DFT results

At the PBE level, hexagonal Cu3S2Se (P-6m2) shows a volume of the unit cell (12 atoms) of 224.0 Å³.
According to r²SCAN, trigonal CsCu3O2 (P-3m1) has a volume of the unit cell of 126.2 Å³ and a number of atoms in the cell of 6.
According to r2SCAN+rVV10, B3 CaO has a volume of the unit cell (8 atoms) of 140.5 Å³.
At the r²SCAN level, tetragonal W4CrFePtCu (I4/mmm) shows a volume of the unit cell of 456.6 Å³ and a number of atoms in the cell of 32.
According to r²SCAN, tetragonal CuZn3Ga2 (P4/mmm) has a volume of the unit cell of 87.36 Å³ and a number of atoms in the cell of 6.
At the rev-vdW-DF2 level, Cs2GaSbBr6 (Fm-3m) shows a volume of the unit cell (Z = 4) of 1475 Å³.
According to PET-OMat-S (machine-learned potential), monoclinic TiV (P21/m) has a volume of the unit cell (4 atoms) of 61.22 Å³.
According to r²SCAN, trigonal Zn5CdTe6 (P31m) has a volume of the unit cell of 355.3 Å³ and a number of formula units Z of 1.
According to PBEsol, triclinic Ca2Ni5O12 (P-1) has a volume of the unit cell (19 atoms) of 213.0 Å³.
According to AM05, rhombohedral WAu4 (R-3m) has a volume of the unit cell (hexagonal axes) of 248.1 Å³ and a number of atoms in the cell of 15.
At the r²SCAN level, rhombohedral Ti2MnCo3 (R-3m) shows a volume of the unit cell (hexagonal axes, 18 atoms) of 231.8 Å³ and a volume per atom of 12.88 Å³.
According to PET-OMat-S (machine-learned potential), RhPt8Al2 (C2/m) has a volume of the unit cell of 333.0 Å³ and a number of formula units Z of 2.
At the SevenNet-0 (machine-learned potential) level, TlAs (Pm-3m) shows a volume of the unit cell of 50.20 Å³ and a number of atoms in the cell of 2.
According to PBE, orthorhombic ZrBeB4 (Cmmm) has a volume of the unit cell (24 atoms) of 207.6 Å³.
According to HSE06, BaAgI3 (C2/m) has a volume of the unit cell (Z = 4) of 841.6 Å³.
At the PBEsol level, tetragonal Ti2ZnGe (P4/mmm) shows a volume of the unit cell (Z = 1) of 59.37 Å³.
According to PBE, monoclinic Nb2HfN3 (C2/m) has a volume of the unit cell (24 atoms) of 265.9 Å³.
According to HSE06, tetragonal Tl2MnCl2Br4 (I4/mmm) has a volume of the unit cell of 542.2 Å³ and a number of formula units Z of 2.
According to r²SCAN, orthorhombic ScPdSi (Pnma) has a volume of the unit cell (Z = 4) of 198.4 Å³.
At the rev-vdW-DF2 level, monoclinic Hf4SeS3Te4 (Cm) shows a volume of the unit cell of 636.2 Å³, a number of formula units Z of 2 and a volume per atom of 26.51 Å³.
At the PET-OMAD-S (machine-learned potential) level, CsKGe2I6 (R3m) shows a volume of the unit cell (hexagonal axes) of 1218 Å³, a number of formula units Z of 3 and a volume per atom of 40.59 Å³.
At the r2SCAN+rVV10 level, monoclinic K2SeO4 (P21/c) shows a volume of the unit cell of 832.2 Å³ and a number of atoms in the cell of 56.
According to LAK, rhombohedral CdHg3S4 (R3m) has a volume of the unit cell (hexagonal axes) of 657.0 Å³ and a number of formula units Z of 3.
At the LDA level, orthorhombic ScPb2VO6 (Amm2) shows a volume of the unit cell of 258.6 Å³ and a number of atoms in the cell of 20.
According to r²SCAN, monoclinic Zr4VSe8 (C2/m) has a volume of the unit cell of 613.9 Å³ and a number of formula units Z of 2.
According to SCAN+rVV10, La2AgIn3 (P3m1) has a volume of the unit cell of 163.0 Å³ and a number of formula units Z of 1.
At the r²SCAN level, Fe3GaSi2 (P6/mmm) shows a volume of the unit cell (Z = 1) of 80.98 Å³ and a volume per atom of 13.50 Å³.
At the HSE06 level, Ga4GeSb2Te (I-4) shows a volume of the unit cell (Z = 2) of 445.3 Å³.
According to PBEsol, orthorhombic HfSc3Ni2 (Fmm2) has a volume of the unit cell of 434.3 Å³, a number of atoms in the cell of 24 and a volume per atom of 18.09 Å³.
According to r²SCAN, δ-Ni2Al3 has a volume of the unit cell (Z = 1) of 67.57 Å³.
At the PET-MAD-S 1.6 (machine-learned potential) level, rhombohedral AlBAs2 (R3m) shows a volume of the unit cell (hexagonal axes) of 436.5 Å³, a number of formula units Z of 6 and a volume per atom of 18.19 Å³.
At the rigid-ion Morse (force field) level, argutite (GeO2) shows a volume of the unit cell (Z = 2) of 56.42 Å³.